{"compound": "Pb2Ru", "space_group": "I4/mcm", "method": "r²SCAN", "unit cell volume [Å³]": 261.7, "number of atoms in the cell": 12, "volume per atom [Å³]": 21.80}
{"compound": "VN", "space_group": "P6_3/mmc", "method": "r²SCAN", "unit cell volume [Å³]": 35.28, "number of formula units Z": 2}